Computed values

r2SCAN+D3(BJ) predicts that an ultrathin sheet of β-gallium selenide (2-layer stack) has a cleavage energy of 0.26 J/m².
rev-vdW-DF2 predicts that an ultrathin sheet of rhombohedral boron nitride (2-layer stack) has a cleavage energy of 0.39 J/m².
PBE+D3(BJ) predicts that an ultrathin sheet of ε-indium monoselenide in No. 187 (layer count 1) has a cleavage energy of 0.31 J/m².
PET-OMat-S+D3(BJ) (machine-learned potential) gives an ultrathin sheet of monoclinic Sb4SSeTe4 in No. 12 (2-layer stack) a cleavage energy of 0.38 J/m².